{"compound": "tetragonal Hg2GeSnBi4", "space_group": "I-4", "method": "PET-OMAD-S (machine-learned potential)", "enthalpy of formation [eV/atom]": 0.18}